[r2SCAN] B2 PtAl (space group Pm-3m): unit-cell volume (Z = 1) = 28.83 Å³
[non-SCC DFTB (tight binding)] low cristobalite (silica): unit-cell volume (Z = 4) = 162.3 Å³, volume per atom = 13.52 Å³
[LAK] YbAl2 (ytterbium dialuminide) (space group Fd-3m, No. 227): unit-cell volume (Z = 8) = 486.0 Å³, volume per atom = 20.25 Å³
[PBEsol] PbPt2O3 (space group Cmmm, No. 65): unit-cell volume (12 atoms) = 181.2 Å³, volume per atom = 15.10 Å³
[PBEsol] Hf2VCr2N5 (space group R3m, No. 160) (remark: doubtful): unit-cell volume (hexagonal axes) = 289.1 Å³, number of formula units Z = 3, volume per atom = 9.636 Å³
[r²SCAN+rVV10] Tl4CuInTe4 (space group I222): unit-cell volume = 670.8 Å³, number of formula units Z = 2
[LDA] SrMgPt2Sn (space group I-4m2, No. 119): unit-cell volume (Z = 2) = 214.1 Å³
[r²SCAN+SOC] CaCu3Si (space group I4mm, No. 107): unit-cell volume = 161.9 Å³, number of atoms in the cell = 10
[r²SCAN+D4] BiSbTe3 (space group R3m, No. 160): unit-cell volume (hexagonal axes, Z = 3) = 512.2 Å³
[PBEsol] CdRhNiHg (space group F-43m, No. 216): unit-cell volume = 246.9 Å³, number of atoms in the cell = 16, volume per atom = 15.43 Å³
[PET-MAD-S 1.6 (machine-learned potential)] AgBr (silver bromide) (space group P42/mnm, No. 136) (remark: doubtful: it relaxed to a cell whose proportions differ from the given one's by over 8%): unit-cell volume (Z = 4) = 241.6 Å³
[LDA] CrCl2I (space group Cmcm, No. 63) (remark: not the ground state): unit-cell volume (Z = 4) = 406.1 Å³
[PBEsol] Sr2STe (space group P4/mmm, No. 123): unit-cell volume = 126.5 Å³, number of atoms in the cell = 4
[HSEsol] Ag8GeS6 (space group Pna21): unit-cell volume (60 atoms) = 1169 Å³
[r²SCAN+rVV10] Zn2NiRe2TeO14 (space group P-31c): unit-cell volume (Z = 2) = 501.6 Å³, volume per atom = 12.54 Å³
[r²SCAN+rVV10] C26H26F2O2Ti (space group C2, No. 5): unit-cell volume = 1028 Å³, number of atoms in the cell = 114
[r2SCAN] SrPtCu4 (space group P-6m2): unit-cell volume = 97.38 Å³, number of formula units Z = 1
[r2SCAN] CdSnN2 (cadmium tin nitride) (space group R-3m, No. 166): unit-cell volume (hexagonal axes, 12 atoms) = 152.7 Å³
[r2SCAN] Ba8Pt3Si43 (space group R32, No. 155): unit-cell volume (hexagonal axes, Z = 3) = 3358 Å³
[PBEsol] HfZrN2F2 (space group P-4m2, No. 115): unit-cell volume = 67.36 Å³, number of atoms in the cell = 6
[r2SCAN] ZrMo5Ge2 (space group P-4m2, No. 115): unit-cell volume = 125.7 Å³, number of formula units Z = 1
[r2SCAN] BeSiP2 (space group Pna21, No. 33): unit-cell volume (16 atoms) = 267.2 Å³
[r2SCAN] La4BiAs2Te (space group P2/m, No. 10): unit-cell volume = 260.0 Å³, number of formula units Z = 1, volume per atom = 32.50 Å³
[MACE-MPA-0 (machine-learned potential)] PdNiSn2 (space group Pmn21, No. 31): unit-cell volume = 148.9 Å³, number of atoms in the cell = 8